Calculated properties

Crystal  Symmetry  Case  Theory  Remark  Result
La6MgGe2S14  P3  hole transport  HSE06+SOC  -  (S²σ/τ)_max at T = 300 K 4.3 ×10¹⁰ W/(m K² s); (S²σ/τ)_max at T = 600 K 11 ×10¹⁰ W/(m K² s); (S²σ/τ)_max at T = 900 K 15 ×10¹⁰ W/(m K² s)
Dy2O3  P-3m1  electrons in the conduction band  hybrid DFT (HSE06)  -  (S²σ/τ)_max at T = 300 K 12 ×10¹⁰ W/(m K² s); (S²σ/τ)_max at T = 600 K 40 ×10¹⁰ W/(m K² s); (S²σ/τ)_max at T = 900 K 69 ×10¹⁰ W/(m K² s)
Sm4N2S3  C2/m  electrons  hybrid DFT (HSE06)  -  (S²σ/τ)_max at T = 300 K 9.8 ×10¹⁰ W/(m K² s); (S²σ/τ)_max at T = 600 K 19 ×10¹⁰ W/(m K² s); (S²σ/τ)_max at T = 900 K 26 ×10¹⁰ W/(m K² s)
Sr2CaWO6  P21/c  electrons  r²SCAN+SOC  -  (S²σ/τ)_max at T = 300 K 14 ×10¹⁰ W/(m K² s); (S²σ/τ)_max at T = 600 K 32 ×10¹⁰ W/(m K² s); (S²σ/τ)_max at T = 900 K 40 ×10¹⁰ W/(m K² s)
La3Ta2N5Se2  I4/mmm  electrons in the conduction band  r²SCAN+SOC  The undoped crystal's own electrons and holes change the coefficient by 10 μV/K or more up to 10¹⁸ per cm³ at 600 K and up to 10¹⁹ at 900 K, and the second set's often at heavier doping and lower temperature too. Those values hang on the gap, and on giving electrons and holes the same relaxation time. r2SCAN usually makes a gap too narrow. HSE06 gives these bands a gap of 0.72 eV  peak τ-scaled power factor σS²/τ at 600 K under the constraint abs(S) ≥ 100 μV K⁻¹ 8.0 ×10¹⁰ W/(m K² s); peak τ-scaled power factor σS²/τ at 900 K under the constraint abs(S) ≥ 100 μV K⁻¹ 12 ×10¹⁰ W/(m K² s)
AgPN2  I-42d  electrons in the conduction band  HSE06+SOC  -  (S²σ/τ)_max at T = 300 K 2.9 ×10¹⁰ W/(m K² s); (S²σ/τ)_max at T = 600 K 7.9 ×10¹⁰ W/(m K² s); (S²σ/τ)_max at T = 900 K 14 ×10¹⁰ W/(m K² s)
SrAlH5  Pbcm  electrons  r²SCAN+SOC  -  (S²σ/τ)_max at T = 300 K 4.8 ×10¹⁰ W/(m K² s); (S²σ/τ)_max at T = 600 K 13 ×10¹⁰ W/(m K² s)
LiMgAuSn  F-43m  hole transport  HSE06+SOC  -  (S²σ/τ)_max at T = 300 K 0.0058 ×10¹⁰ W/(m K² s); (S²σ/τ)_max at T = 600 K 0.099 ×10¹⁰ W/(m K² s); (S²σ/τ)_max at T = 900 K 0.51 ×10¹⁰ W/(m K² s)
P  P-3m1  electrons in the conduction band  HSE06+SOC  -  (S²σ/τ)_max at T = 300 K 22 ×10¹⁰ W/(m K² s); (S²σ/τ)_max at T = 600 K 76 ×10¹⁰ W/(m K² s); (S²σ/τ)_max at T = 900 K 150 ×10¹⁰ W/(m K² s)
BaLaAuSeS2  Cmcm  electrons in the conduction band  HSE06+SOC  -  peak τ-scaled power factor σS²/τ at 300 K under the constraint abs(S) ≥ 100 μV K⁻¹ 6.0 ×10¹⁰ W/(m K² s)
alpha-SnS  Pnma  hole transport  HSE06+SOC  -  peak τ-scaled power factor σS²/τ at 300 K under the constraint abs(S) ≥ 100 μV K⁻¹ 5.6 ×10¹⁰ W/(m K² s)
rocksalt MgO  -  electrons in the conduction band  r²SCAN+SOC  -  (S²σ/τ)_max at T = 300 K 2.5 ×10¹⁰ W/(m K² s); (S²σ/τ)_max at T = 600 K 7.0 ×10¹⁰ W/(m K² s); (S²σ/τ)_max at T = 900 K 13 ×10¹⁰ W/(m K² s)